With DFT-r2SCAN, we obtain for Ge on Al's site next to a vacancy of O in alpha-Al2O3 (R-3c) (remark: Ge_Al–v_O can rearrange into a lower defect) a pairing energy ((Ge_Al-v_O)[+3] formed from Ge_Al[+1] + v_O[+2], positive if bound) of -0.92 eV, a pairing energy ((Ge_Al-v_O)[+1] formed from Ge_Al[+1] + v_O[0], positive if bound) of 2.07 eV, a pairing energy ((Ge_Al-v_O)[0] formed from Ge_Al[0] + v_O[0], positive if bound) of 2.30 eV, a pairing energy ((Ge_Al-v_O)[-1] formed from Ge_Al[-1] + v_O[0], positive if bound) of 1.55 eV and a pairing energy ((Ge_Al-v_O)[-2] formed from Ge_Al[-2] + v_O[0], positive if bound) of 2.70 eV.

With DFT-HSE06, we obtain for Mg_Hf-Ta_Hf in baddeleyite-type hafnium oxide a pairing energy ((Mg_Hf-Ta_Hf)[-1] formed from Mg_Hf[-2] + Ta_Hf[+1], positive if bound) of 0.60 eV, a pairing energy ((Mg_Hf-Ta_Hf)[-2] formed from Mg_Hf[-2] + Ta_Hf[0], positive if bound) of 0.12 eV and a pairing energy ((Mg_Hf-Ta_Hf)[-3] formed from Mg_Hf[-2] + Ta_Hf[-1], positive if bound) of -0.32 eV.

With DFT-r2SCAN, we obtain for As_Si-Cl_C in 4H-silicon carbide (remark: As_Si–Cl_C(+4) may not be converged) a pairing energy ((As_Si-Cl_C)[+4] formed from As_Si[+1] + Cl_C[+3], positive if bound) of -1.99 eV.

Calculations on C_Si-P_Ge in zinc-blende SiGe (long-range-ordered alloy) with DFT-r2SCAN (remark: C_Si–P_Ge(+1) can rearrange into a lower defect; C_Si(0) can rearrange into a lower defect) yield a pairing energy ((C_Si-P_Ge)[+1] formed from C_Si[0] + P_Ge[+1], positive if bound) of -0.46 eV.